Computed values

AcLiO5Te (space group C2/c) was studied in r2SCAN, where its mh at 7° to the (100) plane normal equals 2.2 m_e, its b-axis hole mass mh,b equals 3.9 m_e and its hole eff. mass (7° from c) equals 13 m_e.

AsLaSeSr (space group R3m) (at a temperature of 300 K) was studied in r2SCAN+rVV10, where its 50% quantile of the κL-weighted phonon frequency distribution equals 71 cm⁻¹ and its 90% quantile of the κL-weighted phonon frequency distribution equals 112 cm⁻¹.

Within PBEsol, B3InN4 (space group Cm) is found to have a lowest Γ-point phonon frequency excluding acoustic modes (imaginary reported as negative) of 156.5 cm⁻¹.

Within r2SCAN, Ba2LaS3 (space group P-3m1) is found to have a lowest Γ-point phonon frequency excluding acoustic modes (imaginary reported as negative) of 74.22 cm⁻¹.

Within r2SCAN, AlSc2Zn (space group Fm-3m) is found to have an electrical resistivity at 300 K of 21.2 μΩ·cm.

Within r2SCAN, AuS3SrY (space group Cmcm) is found to have an electron effective mass m* of 0.65 m_e.

Within r2SCAN and r2SCAN+rVV10, AgAlGeSe4 (space group I-4) is found to have a no of 2.673 and a refractive index nc (E ∥ c) of 2.654.

A Si dopant on an O site (next to 2 Mo and 2 Ni) in Mo3Ni2O8 (space group P6_3mc) (substituted fraction x = 1/16) was studied in PBEsol (remark: doubtful: the moment doesn't fit the electron count, so bands are partly filled on this k-mesh), where its net spin magnetisation per cell equals 4.247 μB and its maximum site-projected spin moment equals 1.331 μB.

CrGeTe3 (space group R-3) was studied in r2SCAN+rVV10, where its Cr 3d orbital occupancy per atom equals 4.8, its occupied Cr 3d band center relative to the valence band maximum equals -1.99 eV, its Ge 4s orbital occupancy per atom equals 1.4, its occupied Ge 4s band center relative to the valence band maximum equals -9.19 eV, its Ge 4p orbital occupancy per atom equals 2.5 and its Te 5s orbital occupancy per atom equals 1.8.

Within r2SCAN, Ru-99 Moessbauer spectrometry of RhRuY (space group Imma) is found to have a δIS (Ru, rel. to Ru metal) of 0.15 mm/s, a Mössbauer quadrupole coupling of ruthenium of 0.73 mm/s, a principal component of the electric field gradient at the ruthenium site of 9.40 ×10²¹ V/m² and a ruthenium electric field gradient (EFG) asymmetry parameter of 0.45.

wurtzite OZn (space group P6_3mc) ((10-10)-plane biaxial strain: -2%) was studied in Tersoff (force field), where its strain energy per atom equals 4.912 meV per atom and its ⟨σ∥⟩ (tension positive) equals -2.997 GPa.

Within r2SCAN, a (101) slab of Ag8Al4Ba (space group I4/mmm) is found to have a surface energy γ of 0.87 J m⁻².